Calculated properties

Q: What does DFT (PBE) give for the Y-Ni-Zn-Al compound Y₁₆Ni₄Zn₃Al (space group R3m)?
A: The unit-cell volume (hexagonal axes, 72 atoms) is 1787 Å³.

Q: What does DFT (r2SCAN) give for Ta₁₇SbN₃₀ (space group Amm2)?
A: The volume of the unit cell is 1234 Å³ and the number of atoms in the cell is 96.

Task: estimate the DFT (r2SCAN) result for thallium lutetium yttrium oxide (Tl₂LuYO₄) (space group P3m1).
Answer: unit cell volume (8 atoms) 138.1 Å³ and volume per atom 17.26 Å³

Q: What does DFT (PBEsol) give for the Mg-Cu-Ga compound MgCuGa (space group P6₃/mmc)?
A: The volume of the conventional unit cell (6 atoms) is 93.12 Å³.

Q: What does DFT (PBEsol) give for platinum zinc silicide (Pt₄ZnSi₃) (space group R3)?
A: The cell volume (hexagonal axes, Z = 3) is 340.3 Å³ and the volume per atom is 14.18 Å³.

Task: estimate the MS-PBEl result for TaNb3Cr8 (space group P-4m2).
Answer: volume of the unit cell 162.8 Å³ and number of formula units Z 1

Q: What does DFT (PBEsol) give for the Mg-Ta-Bi compound MgTaBi (space group P4/nmm)?
A: The conventional cell volume is 132.2 Å³ and the number of formula units Z is 2.

Task: estimate the DFT (PBE) result for Ge₃Hf₃N₈ (space group Imm2).
Answer: cell volume V (Z = 2) 342.4 Å³

Task: estimate the DFT (r2SCAN) result for ScTi5Zn6 (space group C2/m).
Answer: unit cell volume (Z = 2) 381.6 Å³

Q: What does DFT (PBEsol) give for sodium hexafluorotantalate (space group Fm3̄m)?
A: The cell volume V is 592.7 Å³ and the number of formula units Z is 4.

Task: estimate the r2SCAN+rVV10 result for Ge₂TeSe (space group R3m).
Answer: unit-cell volume (hexagonal axes) 301.6 Å³, number of atoms in the cell 12 and volume per atom 25.13 Å³

Q: What does r2SCAN+SOC give for TlCs₄I₃Cl₂ (space group P1)?
A: The unit cell volume is 503.3 Å³ and the number of formula units Z is 1.

Q: What does DFT (PBEsol) give for the Ta-W-Ti compound TaWTi (space group Amm2)?
A: The cell volume V is 196.9 Å³, the number of atoms in the cell is 12 and the volume per atom is 16.41 Å³.

Q: What does DFT (r2SCAN) give for the Lu-Th-Pd compound Lu₂ThPd₂ (space group R3̄)?
A: The volume of the conventional unit cell (hexagonal axes) is 1072 Å³ and the number of formula units Z is 9.

Task: estimate the DFT (PBEsol) result for the Sr-Au compound SrAu₅ (space group P6/mmm).
Answer: volume of the conventional unit cell (Z = 1) 126.4 Å³ and volume per atom 21.07 Å³

Task: estimate the r2SCAN+rVV10 result for cesium silver uranium selenide (CsAgUSe₃) (space group Cmcm).
Answer: volume of the unit cell (Z = 4) 721.4 Å³ and volume per atom 30.06 Å³

Q: What does hybrid DFT (HSE06) give for calcium magnesium tantalum oxide (CaMgTa₄O₁₀) (space group Amm2)?
A: The unit cell volume (Z = 2) is 478.2 Å³.

Task: estimate the DFT (r2SCAN) result for Ru₄Ca₂Sr₂SiGe₃ (space group I4mm).
Answer: unit cell volume (24 atoms) 522.6 Å³ and volume per atom 21.77 Å³

Q: What does DFT (PBEsol) give for aluminum indium gallium oxide (Al₂InGaO₆) (space group R3)?
A: The conventional cell volume (hexagonal axes) is 291.0 Å³, the number of atoms in the cell is 30 and the volume per atom is 9.699 Å³.

Task: estimate the r2SCAN+rVV10 result for Lu3AuO6 (space group P-1).
Answer: unit cell volume 127.2 Å³, number of formula units Z 1 and volume per atom 12.72 Å³

Task: estimate the r2SCAN+U+rVV10 result for chromium tin fluoride (CrSnF₇) (space group P2₁/c).
Answer: volume of the unit cell (Z = 4) 423.4 Å³

Q: What does rigid-ion Morse (force field) give for magnesium zinc oxide (MgZn₂O₃) (space group I4/mmm)?
A: The unit cell volume (Z = 2) is 110.5 Å³.

Task: estimate the DFT (PBEsol) result for Mn₄MgS₃Se₂ (space group R3m) (remark: not the ground state).
Answer: unit-cell volume (hexagonal axes, Z = 3) 682.6 Å³

Task: estimate the DFT (r2SCAN) result for La2C (space group Fd-3m).
Answer: unit cell volume (48 atoms) 1324 Å³